AuCdAlTe3 [Cm]; r2SCAN meta-GGA; cell volume V: 381.2 Å³; number of formula units Z: 2